Computed values

At the r²SCAN+D3(BJ) level, VSn4Te10 [P-3m1] (-3% uniaxial strain along [11-20]) (remark: doubtful: it relaxed to a cell whose proportions differ from the given one's by over 8%) shows a net moment of 0.10 μB/atom.
According to r2SCAN meta-GGA, Mn3Al10 [P63/mmc] has a net moment of 0.00 μB/atom.